First-principles data

Sr4SbBiO (I4mm) | DFT-r2SCAN | volume of the unit cell: 439.2 Å³ | number of atoms in the cell: 14 | volume per atom: 31.37 Å³
CaF2-type nickel disilicide | DFT-PBEsol | volume of the unit cell: 156.4 Å³ | number of formula units Z: 4